Sc4NiPt2 (R-3m, #166) by r2SCAN (remark: metallic, and in good metals electrons carry most of the heat) → bulk over shear modulus 2.54, longitudinal sound speed 4.74 km/s, transverse sound speed 2.41 km/s, mean sound speed 2.70 km/s, Debye temperature 301 K, minimum lattice thermal conductivity 0.75 W/(m K)
TlPuH2Br8 (P-1, #2) by r2SCAN+rVV10 → bulk over shear modulus 2.65, longitudinal sound speed 1.85 km/s, transverse sound speed 0.93 km/s, mean sound speed 1.04 km/s, Debye temperature 98 K, minimum lattice thermal conductivity 0.21 W/(m K)
Ga-jadeite (NaGaSi2O6) by r2SCAN → bulk over shear modulus 1.74, longitudinal sound speed 7.67 km/s, transverse sound speed 4.38 km/s, mean sound speed 4.87 km/s, Debye temperature 663 K, minimum lattice thermal conductivity 1.9 W/(m K)
CaY2Rh2 (P4/mbm, #127) by r2SCAN (remark: metallic, and in good metals electrons carry most of the heat) → bulk over shear modulus 3.74, longitudinal sound speed 4.18 km/s, transverse sound speed 1.86 km/s, mean sound speed 2.10 km/s, Debye temperature 220 K, minimum lattice thermal conductivity 0.55 W/(m K)
CaPd4Bi12 (Im-3) by r2SCAN+rVV10 (remark: metallic, and in good metals electrons carry most of the heat) → bulk over shear modulus 4.11, longitudinal sound speed 3.02 km/s, transverse sound speed 1.30 km/s, mean sound speed 1.46 km/s, Debye temperature 143 K, minimum lattice thermal conductivity 0.34 W/(m K)
La2Au2As3 (C2/m, #12) by r2SCAN (remark: metallic, and in good metals electrons carry most of the heat) → bulk over shear modulus 2.10, longitudinal sound speed 3.75 km/s, transverse sound speed 2.02 km/s, mean sound speed 2.26 km/s, Debye temperature 232 K, minimum lattice thermal conductivity 0.52 W/(m K)
SrAg4Au2 (Cmmm, #65) by r2SCAN (remark: metallic, and in good metals electrons carry most of the heat) → bulk over shear modulus 3.23, longitudinal sound speed 3.30 km/s, transverse sound speed 1.54 km/s, mean sound speed 1.74 km/s, Debye temperature 187 K, minimum lattice thermal conductivity 0.47 W/(m K)
Fe5Rh4Pt (P4/mmm, #123) by r2SCAN (remark: metallic, and in good metals electrons carry most of the heat) → bulk over shear modulus 3.69, longitudinal sound speed 5.14 km/s, transverse sound speed 2.29 km/s, mean sound speed 2.59 km/s, Debye temperature 323 K, minimum lattice thermal conductivity 0.95 W/(m K)
Mo3Fe3C (Fd-3m) by r2SCAN (remark: metallic, and in good metals electrons carry most of the heat) → bulk over shear modulus 2.01, longitudinal sound speed 6.54 km/s, transverse sound speed 3.57 km/s, mean sound speed 3.99 km/s, Debye temperature 511 K, minimum lattice thermal conductivity 1.4 W/(m K)
Sc4PtGa3 (Pmm2, #25) by r2SCAN (remark: metallic, and in good metals electrons carry most of the heat) → bulk over shear modulus 1.91, longitudinal sound speed 4.99 km/s, transverse sound speed 2.77 km/s, mean sound speed 3.09 km/s, Debye temperature 343 K, minimum lattice thermal conductivity 0.81 W/(m K)
Ta2NiAl (P4mm, #99) by r2SCAN (remark: metallic, and in good metals electrons carry most of the heat) → bulk over shear modulus 3.01, longitudinal sound speed 4.76 km/s, transverse sound speed 2.28 km/s, mean sound speed 2.57 km/s, Debye temperature 309 K, minimum lattice thermal conductivity 0.85 W/(m K)
Y4RhGa (C2/c, #15) by r2SCAN (remark: metallic, and in good metals electrons carry most of the heat) → bulk over shear modulus 2.45, longitudinal sound speed 3.83 km/s, transverse sound speed 1.97 km/s, mean sound speed 2.21 km/s, Debye temperature 221 K, minimum lattice thermal conductivity 0.49 W/(m K)
Y4Bi2SbAs (P2/m, #10) by r2SCAN+rVV10 (remark: metallic, and in good metals electrons carry most of the heat) → bulk over shear modulus 1.60, longitudinal sound speed 4.20 km/s, transverse sound speed 2.45 km/s, mean sound speed 2.72 km/s, Debye temperature 264 K, minimum lattice thermal conductivity 0.54 W/(m K)
ZrAuZn11 (C2/m, #12) by r2SCAN (remark: metallic, and in good metals electrons carry most of the heat) → bulk over shear modulus 1.89, longitudinal sound speed 4.71 km/s, transverse sound speed 2.62 km/s, mean sound speed 2.92 km/s, Debye temperature 352 K, minimum lattice thermal conductivity 0.91 W/(m K)
RbLuZnS3 (Cmcm, #63) by r2SCAN+rVV10 → bulk over shear modulus 1.55, longitudinal sound speed 3.72 km/s, transverse sound speed 2.19 km/s, mean sound speed 2.43 km/s, Debye temperature 250 K, minimum lattice thermal conductivity 0.54 W/(m K)
Zr2CBi2 (R-3m, #166) by r2SCAN+rVV10 (remark: metallic, and in good metals electrons carry most of the heat) → bulk over shear modulus 2.46, longitudinal sound speed 3.17 km/s, transverse sound speed 1.63 km/s, mean sound speed 1.82 km/s, Debye temperature 192 K, minimum lattice thermal conductivity 0.45 W/(m K)
GdNiSn (Pnma) by r2SCAN (remark: metallic, and in good metals electrons carry most of the heat) → bulk over shear modulus 2.13, longitudinal sound speed 4.09 km/s, transverse sound speed 2.20 km/s, mean sound speed 2.46 km/s, Debye temperature 267 K, minimum lattice thermal conductivity 0.63 W/(m K)
MnCr(PO4)2 (P21/m) by r2SCAN+U → bulk over shear modulus 1.47, longitudinal sound speed 6.18 km/s, transverse sound speed 3.69 km/s, mean sound speed 4.09 km/s, Debye temperature 547 K, minimum lattice thermal conductivity 1.5 W/(m K)
Ba2Sr4As3O2 (I4/mmm, #139) by r2SCAN+rVV10 (remark: metallic, and in good metals electrons carry most of the heat) → bulk over shear modulus 2.03, longitudinal sound speed 4.05 km/s, transverse sound speed 2.21 km/s, mean sound speed 2.46 km/s, Debye temperature 241 K, minimum lattice thermal conductivity 0.51 W/(m K)
PdAu2Zn (P4/mmm, #123) by r2SCAN (remark: metallic, and in good metals electrons carry most of the heat) → bulk over shear modulus 3.07, longitudinal sound speed 3.90 km/s, transverse sound speed 1.86 km/s, mean sound speed 2.09 km/s, Debye temperature 248 K, minimum lattice thermal conductivity 0.67 W/(m K)
C2H14B2N2 (P21/c, #14) by r2SCAN+rVV10 → bulk over shear modulus 2.07, longitudinal sound speed 4.28 km/s, transverse sound speed 2.32 km/s, mean sound speed 2.59 km/s, Debye temperature 387 K, minimum lattice thermal conductivity 1.3 W/(m K)
Y3Ni2Ge2 (Immm, #71) by r2SCAN (remark: metallic, and in good metals electrons carry most of the heat) → bulk over shear modulus 2.21, longitudinal sound speed 4.91 km/s, transverse sound speed 2.61 km/s, mean sound speed 2.92 km/s, Debye temperature 317 K, minimum lattice thermal conductivity 0.75 W/(m K)
NbIrZn (P-62m, #189) by r2SCAN (remark: metallic, and in good metals electrons carry most of the heat) → bulk over shear modulus 2.90, longitudinal sound speed 5.02 km/s, transverse sound speed 2.44 km/s, mean sound speed 2.74 km/s, Debye temperature 330 K, minimum lattice thermal conductivity 0.90 W/(m K)
K2Cu3US5 (Cmcm, #63) by r2SCAN (remark: metallic, and in good metals electrons carry most of the heat) → bulk over shear modulus 1.77, longitudinal sound speed 3.85 km/s, transverse sound speed 2.19 km/s, mean sound speed 2.43 km/s, Debye temperature 258 K, minimum lattice thermal conductivity 0.58 W/(m K)
Dy2Mo2O7 (I41/a, #88) by r2SCAN+U → bulk over shear modulus 2.13, longitudinal sound speed 6.51 km/s, transverse sound speed 3.50 km/s, mean sound speed 3.91 km/s, Debye temperature 503 K, minimum lattice thermal conductivity 1.4 W/(m K)
PbMn7O12 (Im-3) by r2SCAN+U (remark: metallic, and in good metals electrons carry most of the heat) → bulk over shear modulus 2.69, longitudinal sound speed 6.82 km/s, transverse sound speed 3.40 km/s, mean sound speed 3.81 km/s, Debye temperature 521 K, minimum lattice thermal conductivity 1.6 W/(m K)
BaPb (Cmcm, #63) by r2SCAN (remark: metallic, and in good metals electrons carry most of the heat) → bulk over shear modulus 1.75, longitudinal sound speed 2.64 km/s, transverse sound speed 1.50 km/s, mean sound speed 1.67 km/s, Debye temperature 143 K, minimum lattice thermal conductivity 0.26 W/(m K)
AgCrSnS3 (Cmcm) by r2SCAN → bulk over shear modulus 2.27, longitudinal sound speed 4.30 km/s, transverse sound speed 2.26 km/s, mean sound speed 2.53 km/s, Debye temperature 273 K, minimum lattice thermal conductivity 0.64 W/(m K)
TaFeIrAl (F-43m, #216) by r2SCAN (remark: metallic, and in good metals electrons carry most of the heat) → bulk over shear modulus 2.32, longitudinal sound speed 5.18 km/s, transverse sound speed 2.71 km/s, mean sound speed 3.03 km/s, Debye temperature 372 K, minimum lattice thermal conductivity 1.0 W/(m K)
monoclinic ZrO2 (P21/c, #14) by r2SCAN → bulk over shear modulus 2.07, longitudinal sound speed 7.34 km/s, transverse sound speed 3.98 km/s, mean sound speed 4.44 km/s, Debye temperature 581 K, minimum lattice thermal conductivity 1.6 W/(m K) [lab value: ZrO2 (phase not stated): longitudinal speed of sound 7020 m/s, or 7.02 km/s (ceramic, sample density 5.70 g/cm3), transverse speed of sound 3660 m/s, or 3.66 km/s (ceramic, sample density 5.70 g/cm3)]
Ba6PtCu (R-3, #148) by r2SCAN (remark: metallic, and in good metals electrons carry most of the heat) → bulk over shear modulus 1.72, longitudinal sound speed 2.27 km/s, transverse sound speed 1.30 km/s, mean sound speed 1.44 km/s, Debye temperature 115 K, minimum lattice thermal conductivity 0.20 W/(m K)
MgPd2Au (P4/mmm) by r2SCAN (remark: metallic, and in good metals electrons carry most of the heat) → bulk over shear modulus 3.10, longitudinal sound speed 4.19 km/s, transverse sound speed 1.99 km/s, mean sound speed 2.24 km/s, Debye temperature 265 K, minimum lattice thermal conductivity 0.72 W/(m K)